When ZrIrGe2 (Immm) is calculated with DFT-r2SCAN, the states at the Fermi level is 0.32 per eV per atom. When KMnTiCl6 (C2/c) is calculated with r2SCAN+U+rVV10, the other spins edge below the valence band top is 1.90 eV and the other spins edge above the conduction band bottom is 0.67 eV. We ran DFT-r2SCAN on zinc(II) sulfide (ZnS) (P63mc) and found that its largest Pockels coefficient is 2.08 pm/V, its largest n3r is 26.4 pm/V and its largest n3r over the permittivity along the field is 3.09 pm/V. We ran DFT-PBEsol on MgPbSSe (P-6m2) (-0.8% (0001) biaxial strain) and found that its lattice constant a is 3.888 Å, its lattice constant c is 13.89 Å, its density is 6.255 g/cm³, its mean distance to the nearest neighbour is 2.788 Å, its shortest distance from Se to its first shell of neighbours is 2.712 Å and its longest distance from Se to its first shell of neighbours is 3.036 Å. When K2Mg3GeAs4 (C222) is calculated with r2SCAN+rVV10, the volume is 25.8 Å³/atom. When Li5NbO5 (C2/m) is calculated with r2SCANh (remark: without LO-TO splitting), the highest zone-center phonon is 751 cm-1. We ran DFT (LDA) on SrBaZrVO6 (F-43m) and found that its density of states within about 0.2 eV of the Fermi level is 0.373 states/eV per atom, its spin polarisation near the Fermi level is 64.30 % and its largest spin moment on one atom is 0.800 μB. When a (11-20)-oriented surface of CsGaBiH (P3m1) (6.8 Å thick film) is calculated with DFT-HSE06, the surface electron affinity is 2.28 eV. We ran r2SCAN with HSE06 band edges on a missing platinum atom in Ta2Pt3Se8 (Pbam) (2a (0, 0, 0), allowed μi giving the lowest defect ΔHf) (remark: further charges may be stable) and found that its formation energy with Fermi level at valence band top (charge -1) is 1.73 eV and its formation energy with Fermi level at valence band top (charge -2) is 2.66 eV. We ran DFT-r2SCAN on AgAuTe2 (P4/mmm) and found that its volume is 24.3 Å³/atom. When V3Mo2Ru (P4/mmm) is calculated with DFT-HSE06, the density of states within about 0.4 eV of the Fermi level is 0.460 states/eV per atom. When a (110)-oriented surface of Li2In (Cmcm) (terminated by Li over Li and In) is calculated with DFT-r2SCAN, the work function is 2.83 eV. We ran DFT-r2SCAN on kieserite (MgSO4·H2O) and found that its mean Bader charge (Mg) is 1.79 e, its mean Bader charge (H) is 0.65 e, its mean Bader charge (S) is 4.13 e and its mean Bader charge (O) is -1.44 e. We ran r2SCAN+rVV10 on the Pnma BaCO3(100)/Fd-3m Si(111) interface, fit 2 and found that its shortest distance across is 1.78 Å. We ran DFT-PBEsol on TiRhCu (C2/c) (+3% (010) biaxial strain) (remark: without LO-TO splitting) and found that its highest zone-center phonon is 267 cm-1. When a (110)-oriented surface of Ta8Ru (I4/mmm) (20.7 Å thick film) is calculated with BEEF-vdW, the calculated band gap is 0.00 eV.